First-principles data

Pb2K2Ge2O7 [#147]; HSE06; unit cell volume: 234.4 Å³; number of formula units Z: 1; volume per atom: 18.03 Å³
CdZn2Sr3Ba3Ge3 [#44]; r²SCAN50+SOC; volume of the unit cell: 762.3 Å³; number of atoms in the cell: 24; volume per atom: 31.76 Å³
Pb3SnGe4Si4 [#1]; vdW-DF-C09; unit-cell volume: 322.5 Å³; number of atoms in the cell: 12; volume per atom: 26.87 Å³
Sr2SeO [P4/mmm]; PET-OMAD-S (machine-learned potential); volume of the conventional unit cell (4 atoms): 96.85 Å³